PuInCs2Br6 (P21/c) was studied in r2SCAN+U, where its nearest neighbours (Pu–Br) equals 2.87 Å, its nearest neighbours (In–Br) equals 3.21 Å and its nearest neighbours (Cs–Br) equals 3.65 Å.
SrGe6N8 (Imm2) was studied in DFT (r2SCAN) (remark: without LO-TO splitting), where its highest zone-center phonon frequency equals 901 cm⁻¹.
Within DFT (r2SCAN), Sn7Mn2Y3 (Cmmm) is found to have a sizes of spin moments (with spin-orbit coupling, Mn) of 3.36 μB.
PtNa2F6 (P321) was studied in DFT (r2SCAN), where its largest Pockels coefficient equals 0.70 pm/V, its largest n3r equals 2.20 pm/V and its largest n3r over the permittivity along the field equals 0.50 pm/V.
Within PBEsol+D3, MgHgGe2As4 (I-4) (remark: doubtful: it includes the strain energy of another functional's geometry) is found to have a formation energy of -0.11 eV per atom.
Within DFT-PBEsol, Co2Cs4SeS3F2 (Cm) is found to have a shear modulus (Hill average) of 29.27 GPa, a Young's modulus (Hill average) of 74.55 GPa, a highest zone-centre vibration of the computed cell of 325.7 cm⁻¹, an energy of mixing from Cs2CoS2F and Cs2CoSe2F in the P-3m1 structure of 3.874 meV/atom, a Poisson's ratio (Hill average) of 0.273 and a longitudinal speed of sound in a polycrystal of 4.130 km/s.
Within hybrid DFT (HSE06), MgInF5 (C2/c) is found to have a theoretical band gap of 7.07 eV.
C12H19N5O2 (P-1) was studied in r2SCAN+rVV10, where its elastic constant (C11) equals 29.0 GPa, its elastic constant (C12) equals 12.8 GPa, its elastic constant (C13) equals 12.6 GPa, its elastic constant (C22) equals 32.7 GPa, its elastic constant (C23) equals 13.6 GPa and its elastic constant (C33) equals 20.9 GPa.
VGeW (I4mm) was studied in optB86b-vdW, where its formation energy equals -0.03 eV per atom.
Cr2S3O12 (R-3) was studied in optB86b-vdW, where its spin moment of Cr equals 2.37 μB.
Within hybrid DFT (HSE06), a random alloy of Cu1.917Ag1.083PSe4 (Pmn21) is found to have a gaps to the conduction edge at other points (near k = (0, 0, 0.37)) of 1.34 eV.
Within DFT (r2SCAN), Al4NiLa (Pmma) is found to have a states at the Fermi level of 0.60 per eV per atom.